DFT results

Hf2Si/Si (111) contact, with Ga segregated at the interface | r2SCAN with HSE06 band edges (remark: this method failed its lab check) | electron barrier: 0.59 eV | hole barrier: 0.53 eV
trigonal Na3H2F [P-3m1, trigonal] | SevenNet-0 (machine-learned potential) | volume: 13.1 Å³ per atom